First-principles data

We ran DFT (r2SCAN) on an amorphous HfN0.19O1.71 gate dielectric on MoS2 monolayer (remark: a learned potential made the glass; this method failed its lab check) and found that its volumetric mass density of the gate dielectric is 9.211 g/cc and its relative permittivity of the insulating film at optical frequencies is 4.431.

When amorphous SrTiO3 on 4H-SiC is calculated with DFT (r2SCAN) (remark: a learned potential made the glass), the volumetric mass density of the gate dielectric is 3.831 g/cc and the relative permittivity of the insulating film at optical frequencies is 3.481.